Simulation summary

Ti3ZnAl2 (Cmmm) by DFT-r2SCAN => resistivity times mean free path along worst axis 34.9 ×10⁻¹⁶ Ω m²
Pt2TaGa (P63/mmc) by DFT-r2SCAN => resistivity times mean free path along worst axis 22.6 ×10⁻¹⁶ Ω m²
LaAgIn (P-6m2) by DFT-r2SCAN => resistivity times mean free path along worst axis 32.0 ×10⁻¹⁶ Ω m², spin polarisation of current 11 %
La3Fe2Ga3 (C2/m) by DFT-r2SCAN => resistivity times mean free path along worst axis 27.5 ×10⁻¹⁶ Ω m², spin polarisation of current 9 %
La2Ni3CuGe4 (P-4m2) by DFT-r2SCAN => resistivity times mean free path along worst axis 25.3 ×10⁻¹⁶ Ω m²
LaRhCu4 (Cmmm) by DFT-r2SCAN => resistivity times mean free path along worst axis 29.6 ×10⁻¹⁶ Ω m²
La12Cu5Sn (Immm) by DFT-r2SCAN => resistivity times mean free path along worst axis 33.7 ×10⁻¹⁶ Ω m²
Lu4CoB13 (P4/mnc) by DFT-r2SCAN => resistivity times mean free path along worst axis 29.0 ×10⁻¹⁶ Ω m²
TiTa14W (Cmmm) by DFT-r2SCAN => resistivity times mean free path along worst axis 8.09 ×10⁻¹⁶ Ω m², spin polarisation of current 6 %
Nb3B2 (P4/mbm) by DFT-r2SCAN => resistivity times mean free path along worst axis 17.5 ×10⁻¹⁶ Ω m²
LaTa2Ir2 (I4/mmm) by DFT-r2SCAN => resistivity times mean free path along worst axis 21.2 ×10⁻¹⁶ Ω m²
ordered CaIn0.8Al0.2 (P4/mmm) by DFT-r2SCAN => resistivity times mean free path along worst axis 16.2 ×10⁻¹⁶ Ω m²
FeCo4 (I4/m) by DFT-r2SCAN => resistivity times mean free path along worst axis 7.11 ×10⁻¹⁶ Ω m², spin polarisation of current 62 %
V5WMo2 (Pbam) by DFT-r2SCAN => resistivity times mean free path along worst axis 12.0 ×10⁻¹⁶ Ω m²
Nb2Co2Al (P4/mbm) by DFT-r2SCAN => resistivity times mean free path along worst axis 22.6 ×10⁻¹⁶ Ω m²
Ti2PtAu (P4/mmm) by DFT-r2SCAN => resistivity times mean free path along worst axis 10.1 ×10⁻¹⁶ Ω m²
Ca5Ag4Al (P4/mmm) by DFT-r2SCAN => resistivity times mean free path along worst axis 18.9 ×10⁻¹⁶ Ω m²
WAl6 (Cmcm) by DFT-r2SCAN => resistivity times mean free path along worst axis 27.2 ×10⁻¹⁶ Ω m²
Ti4GaAl5 (P4/m) by DFT-r2SCAN => resistivity times mean free path along worst axis 17.9 ×10⁻¹⁶ Ω m²
TaCo4B2 (Cmmm) by DFT-r2SCAN => resistivity times mean free path along worst axis 15.7 ×10⁻¹⁶ Ω m², spin polarisation of current 52 %
Ni3AlB (P63/mmc) by DFT-r2SCAN => resistivity times mean free path along worst axis 11.2 ×10⁻¹⁶ Ω m²
Ru5Ga4Ge (P4/mmm) by DFT-r2SCAN => resistivity times mean free path along worst axis 9.42 ×10⁻¹⁶ Ω m²
Ca2MgGa7 (P-4m2) by DFT-r2SCAN => resistivity times mean free path along worst axis 71.7 ×10⁻¹⁶ Ω m²
EuRu2P2 (I4/mmm) by DFT-r2SCAN => resistivity times mean free path along worst axis 19.2 ×10⁻¹⁶ Ω m², spin polarisation of current -20 %
PaCuGe (P-6m2) by DFT-r2SCAN => resistivity times mean free path along worst axis 107 ×10⁻¹⁶ Ω m²
Rh2Bi3 (R-3c) by DFT-r2SCAN => resistivity times mean free path along worst axis 34.3 ×10⁻¹⁶ Ω m²
YScIn2Te4 (P2/m) by r2SCAN+rVV10 => resistivity times mean free path along worst axis 485 ×10⁻¹⁶ Ω m²
ScAl (Pbam) by DFT-r2SCAN => resistivity times mean free path along worst axis 21.9 ×10⁻¹⁶ Ω m²
TaNbCo (Fmmm) by DFT-r2SCAN => resistivity times mean free path along worst axis 15.2 ×10⁻¹⁶ Ω m²
Y3MgNi14 (R3m) by DFT-r2SCAN => resistivity times mean free path along worst axis 21.3 ×10⁻¹⁶ Ω m², spin polarisation of current 19 %
MnRh2Zn (P4/mmm) by DFT-r2SCAN => resistivity times mean free path along worst axis 15.7 ×10⁻¹⁶ Ω m²
TaRh2Au (P4/mmm) by DFT-r2SCAN => resistivity times mean free path along worst axis 60.8 ×10⁻¹⁶ Ω m²